DFT results

## Te-Ge-S-Se glass (28 at.% Ge, 17 at.% S and 10 at.% Se, balance Te)
r²SCAN+rVV10 results
remark: a learned potential made the glass
phonon contribution to the entropy at 300 K: 5.06 k_B per atom
zero-point vibrational energy: 26.7 meV atom⁻¹